DFT results

Q: What does r2SCAN give for Nb5W3 (Im-3m)?
A: The unit cell volume is 273.3 Å³, the number of atoms in the cell is 16 and the volume per atom is 17.08 Å³.

Q: What does r2SCAN give for CuMoNb2 (P4/mmm)?
A: The unit cell volume is 63.50 Å³ and the number of formula units Z is 1.

Q: What does r2SCAN+U give for Au2CaO4 (I4_1/a)?
A: The unit cell volume (Z = 4) is 364.0 Å³.

Q: What does HSE06 give for Ga3NiRh2Zr3 (P-62m)?
A: The unit cell volume is 147.3 Å³ and the number of atoms in the cell is 9.